First-principles data

r2SCAN+rVV10 run on beta-SrCN2, (11-20) face, 7.9 Å thick film finished: surface IP = 4.2 eV
DFT-r2SCAN run on orthorhombic La3Mg4Rh4 (Immm, no. 71) finished: mass per unit volume = 6.47 g/cc, decomposition energy (negative if stable) = 43 meV per atom, cohesive energy per atom = 4.23 eV atom⁻¹, DOS(EF) = 0.42 per eV per atom
Boltzmann equation in the hybrid HSE06 run on KNiGaF6 (P312) finished: fraction of the lattice thermal conductivity due to wave-like tunneling at 300 K with the HSE06 hybrid functional = 7.69 %, mean relative phonon linewidth at 300 K (HSE06) = 2.5 %
DFT-r2SCAN run on Ti2HfZn (I4/mmm), on the lattice of Ti2NbZn finished: N(E) within ~0.2 eV of EF = 0.775 states/eV per atom, avg. Fermi velocity vF = 2.395 10⁵ m/s, Drude ħω_p (rms average over x, y and z) = 2.717 eV, intraband plasma energy for polarisation parallel to the basal plane = 2.722 eV, ωp ∥ c = 2.707 eV, product of resistivity and electron mean free path, averaged over directions = 22.88 10⁻¹⁶ Ω m²
r2SCAN+rVV10 run on orthorhombic NaInBr4 (P2_12_12_1, no. 19) finished: calculated smallest direct band-gap energy Eg,dir = 3.24 eV
DFT-r2SCAN run on monoclinic NiPt3B2 (C2/m, no. 12) finished: shortest Ni–B distance = 2.03 Å, shortest Pt–B distance = 2.19 Å
DFT (LDA) run on rhombohedral BaSb2Te4 (R-3m, no. 166) finished: lowest Γ-point phonon frequency excluding acoustic modes (imaginary reported as negative) = 39.11 cm⁻¹
MACE-MPA-0 (machine-learned potential) run on PtCo2 (Fd-3m) finished: longitudinal sound speed in the polycrystalline material = 4.829 km/s, transverse wave speed cT in a polycrystalline solid = 2.300 km/s, Debye temperature ΘD from the average sound velocity = 331.9 K
r2SCAN with HSE06 band edges run on monoclinic Ca2Ti3O8 (C2/m, no. 12), Er dopant on a Ca site (ErCa), in the growth limit that most favours this defect (remark: further charges may be stable) finished: defect formation energy at the valence band maximum (q = +1) = -3.97 eV
DFT-r2SCAN run on triclinic CuSeF6 (P-1, no. 2) finished: elastic stiffness constant C44 = 30.6 GPa, elastic stiffness constant C55 = 33.4 GPa, elastic stiffness constant C66 = 23.6 GPa, elastic stiffness constant C14 = 14.7 GPa, elastic stiffness constant C15 = 0.4 GPa, elastic stiffness constant C16 = 3.8 GPa
WC run on tetragonal MnTe4 (P4/mcc, no. 124) (remark: not the ground state) finished: total magnetic moment per atom = 0.5 μB/atom
DFT-r2SCAN run on cubic Zr3GaN (Pm-3m, no. 221) finished: mean atomic volume = 17 A^3/atom
r2SCAN+rVV10 run on orthorhombic SrGa2Se2S2 (Cccm, no. 66), evaluated at temperature T = 300 K finished: lattice thermal conductivity along the a axis within a single 100 nm grain = 3.2 W m-1 K-1, intragranular κ_lat along the b axis (grain size 100 nm) = 1.6 W m-1 K-1, intragrain lattice thermal conductivity along c for a grain size of 100 nm = 1.5 W m-1 K-1
optB88-vdW run on orthorhombic Ba6ZrSe5S3 (Fmm2, no. 42) finished: hole conductivity effective mass (directional harmonic mean) = 0.681 mₑ, energy relative to the composition-weighted average of Ba6ZrS8 and Ba6ZrSe8 in their Fm-3m forms = 10.92 meV per atom
r2SCAN+U+rVV10 shifted to the HSE06 gap run on Co3MnO8 (R-3m) finished: long-wavelength refractive index = 2.77, high-frequency dielectric constant = 7.67, refractive index at 589 nm = 3.10, long-wavelength refractive-index anisotropy = 0.658, Δn at 589 nm = 0.823, direct-transition absorption onset at α = 1 × 10⁴ cm⁻¹ = 2.54 eV
DFT-HSE06 run on rhombohedral K2PuNb3O12 (R-3m, no. 166) finished: calculated smallest direct band-gap energy Eg,dir = 2.48 eV